Simulation summary

| compound | space group | system | functional | remark | result |
|---|---|---|---|---|---|
| P6/mmm TaB2(10-12) on P43212 ZnP2(001) | - | - | r2SCAN+rVV10 | - | closest atomic contact across the interface 1.98 Å; interface dipole potential 0.09 eV |
| tetragonal CrPdGeO₆ | P4₂nm | - | DFT-r2SCAN | - | bulk modulus 249 GPa |
| tetragonal Sr₂Rh₄GaGe₃ (strontium rhodium gallium germanide) | P4̄m2 | - | DFT-r2SCAN | - | Bader partial charge averaged over Sr sites 1.39 e; Bader partial charge averaged over Rh sites -0.80 e; Bader partial charge averaged over Ga sites 0.35 e; Bader partial charge averaged over Ge sites 0.02 e |
| cubic Mn₂FeGa intermetallic | F4̄3m | - | DFT-r2SCAN | doubtful | wavenumber of the lowest-lying optical phonon at the Brillouin zone centre (negative if imaginary) 191.9 cm^-1 |
| tetragonal BaV₂P₂ (barium vanadium phosphide) | I4/mmm | - | DFT-r2SCAN | - | electric field gradient Vzz at Ba -12.9 ×10²¹ V/m²; electric field gradient asymmetry η at the barium nucleus 0.05; magnitude of the Ba quadrupole coupling constant 73.7 MHz; maximum barium nuclear quadrupole resonance (NQR) frequency 36.9 MHz; electric field gradient Vzz at V 1.88 ×10²¹ V/m²; electric field gradient asymmetry η at the vanadium nucleus 0.62 |
| rhombohedral Ba₆Bi₂Al₁₂O₂₇ (barium bismuth aluminum oxide) | R3 | - | DFT-r2SCAN | - | number of 3p electrons per aluminum atom in filled states 0.7; Al 3p-band center vs. VBM (occupied states) -3.35 eV; number of 2p electrons per oxygen atom in filled states 5.3; O 2p-band center vs. VBM (occupied states) -2.26 eV |
| tetragonal scheelite VBiO₄ | I4₁/a | Bi-site Sn (Sn_Bi) | r2SCAN with HSE06 band edges | - | zero-phonon energy for hole capture at a centre of charge -1 1.87 eV; lattice relaxation energy for hole capture by the -1 charge state 0.75 eV; ⟨ħω⟩ (h⁺ capture, initial q = -1) 53 meV; lower bound on the Huang–Rhys factor S for hole capture in charge state -1 14.1; free-to-bound emission peak (radiative hole capture, initial q = -1) 1.12 eV |
| Ti5Cu | Cmmm | (100) surface, 8.0 Å film | DFT-r2SCAN | - | surface energy σ 1.87 J m-2 |
| tetragonal CaNpRh₅P₂ (calcium neptunium rhodium phosphide) | P4/mmm | - | DFT-r2SCAN | - | maximum ρλ over the transport axes 25.2 ×10⁻¹⁶ Ω m² |
| monoclinic PuRb₂Br₂Cl₄ | C2/m | - | r2SCAN+U | - | electric field gradient Vzz at Rb 0.54 ×10²¹ V/m²; electric field gradient asymmetry η at the rubidium nucleus 0.04; magnitude of the Rb quadrupole coupling constant 1.73 MHz; maximum rubidium nuclear quadrupole resonance (NQR) frequency 0.867 MHz; electric field gradient Vzz at Br 9.84 ×10²¹ V/m²; electric field gradient asymmetry η at the bromine nucleus 0.01 |
| hexagonal Ba₂AgCuSb₂ (barium silver copper antimonide) | P6̄m2 | - | TASK | - | electron effective mass m* 0.38 m₀ |
| rhombohedral Ti₂AsN | R3m | - | DFT-r2SCAN | - | Ti 3d partial density of states at the Fermi level per eV per Ti atom 0.27; As 4s partial density of states at the Fermi level per eV per As atom 0.005; As 4p partial density of states at the Fermi level per eV per As atom 0.034; N 2p partial density of states at the Fermi level per eV per N atom 0.029 |
| tetragonal Mo₁₀Si₅P | I422 | - | DFT-r2SCAN | - | N(EF) 0.64 per eV per atom |
| orthorhombic YMnInO₅ (yttrium manganese indium oxide) | Pnma | - | r2SCAN+U | - | magnetization M 0.00 μB per atom |
| orthorhombic Ca₂Zn₄AlSn₃ intermetallic | C222 | - | MACE-MPA-0 (machine-learned potential) | - | volume per atom 22.7 Å³/atom |
| Pm-3n Mo3Si(110) on Pm-3n V3Si(110), fit 2 | - | - | r2SCAN+rVV10 | - | work of separation (WoS) 6.59 J m-2; closest atomic contact across the interface 2.36 Å; contact potential difference Φ(film) − Φ(substrate) -0.107 eV |
| tetragonal SrCa₂LaIr intermetallic | P4/mmm | (110) face | PET-MAD, on structures that it relaxed and DFT didn't | on (110), next to Ca, La and Sr | activation energy for N₂* dissociation (ML potential energies and geometries) 1.23 eV; ETS for N₂ dissociation (relaxed and evaluated with an ML potential) -1.08 eV; N₂ dissociation final-state energy EFS (adjacent fragments, ML potential energies and geometries) -2.71 eV |
| orthorhombic Co₂NiPtAl₄ intermetallic | Pmm2 | - | DFT-PBEsol | - | mass density 8.126 g/cm³; mean NN distance 2.471 Å; lattice constant a 2.966 Å; b-axis length 4.071 Å; unit cell dimension c 8.116 Å; mean distance d_avg of the 14 nearest atoms from the Pt site 2.712 Å |
| tetragonal YLuBi₂ intermetallic | P4/mmm | lattice fixed to that of YUBi₂ | HSEsol | - | calculated electronic band gap 0.00 eV |
| rhombohedral CaYB₂O₆ | R3̄ | - | DFT-HSE06 | - | calculated electronic band gap 0.00 eV |
| tetragonal AgGa₅S₈ (silver gallium sulfide) | P4̄2m | - | DFT-HSE06 | - | ε_inf 5.26; lowest optical phonon frequency ω_opt(Γ) 49 cm^-1; frequency of the highest optical mode at the Γ point (LO–TO splitting included) 403 cm^-1 |
| trigonal VRu₂MoN₄ (vanadium ruthenium molybdenum nitride) | P3m1 | - | r2SCAN+rVV10 | - | calculated electronic band gap 0.00 eV |
| Chevrel phase Mo₆HoSe₈ | - | (101̄1) face, outermost layer a half-occupied layer of Ho, subsurface Se | DFT-r2SCAN | - | work function 4.77 eV |
| KC3O4N3 | C2/m | N vacancy, site 8j at 0.11 0.26 0.79, in equilibrium with the phases into which the crystal would decompose | r2SCAN with HSE06 band edges | - | formation energy (charge 0, Fermi level at VBM) 0.88 eV; formation energy (charge -1, Fermi level at VBM) 2.14 eV |